DFT results

monoclinic ordered Hf0.5Ti0.5Ag (P2_1/m), 2 + 2 superlattice by MACE-MPA-0 (machine-learned potential) (remark: doubtful: it relaxed to a cell whose proportions differ from the given one's by over 8%) -> Voigt–Reuss–Hill shear modulus 27.06 GPa, VRH Young's modulus 74.73 GPa, Hill-averaged Poisson ratio 0.381, isotropic aggregate V_P 3.804 km s⁻¹, transverse sound velocity v_t of the polycrystalline aggregate 1.668 km s⁻¹, elastic Debye temperature θ_D 210.6 K
monoclinic ordered Zn0.5Cd0.5Ga2O4 (C2/m) by HISS -> Voigt–Reuss–Hill shear modulus 88.27 GPa, VRH Young's modulus 232.5 GPa, ω_max(Γ) of the simulation cell 745.2 cm^-1, ΔH_mix relative to ZnGa2O4 (Imma) and CdGa2O4 (Imma) 12.30 meV/atom, Hill-averaged Poisson ratio 0.317, isotropic aggregate V_P 7.102 km s⁻¹
monoclinic ordered In0.5Al0.5P0.5Sb0.5 (Cm) by PET-OMAD-S (machine-learned potential) -> Voigt–Reuss–Hill shear modulus 26.87 GPa, VRH Young's modulus 69.68 GPa, Hill-averaged Poisson ratio 0.297, theoretical Vickers hardness (H_v, empirical model) 4.057 GPa, isotropic aggregate V_P 4.521 km s⁻¹, transverse sound velocity v_t of the polycrystalline aggregate 2.431 km s⁻¹
NaMgBi (F-43m) by PET-OMAD-S+D3(BJ) (machine-learned potential) -> Voigt–Reuss–Hill shear modulus 17.33 GPa, VRH Young's modulus 43.78 GPa, C11 52.00 GPa, C12 20.23 GPa, C44 18.37 GPa, Hill-averaged Poisson ratio 0.263